Calculated properties

r²SCAN+rVV10 run on TmMgInBr6 [P-31c] finished: in-plane electron effective mass m*_ab = 0.89 mₑ, effective electron mass in the c direction = 1.3 mₑ
r2SCAN run on AgRuF6 [P-31c] finished: in-plane electron effective mass m*_ab = 13 mₑ
r2SCAN run on SrAlTaO5 [C2/c] finished: m_e* (6° from [001]) = 0.57 mₑ, m_e* (6° from a*) = 5.9 mₑ, electron effective mass along the b axis = 6.0 mₑ
r2SCAN run on Rb2TlInO4 [P2/m, monoclinic] finished: conduction-band effective mass along a = 0.29 mₑ, electron effective mass along the b axis = 0.30 mₑ, electron effective mass perpendicular to the ab plane = 0.38 mₑ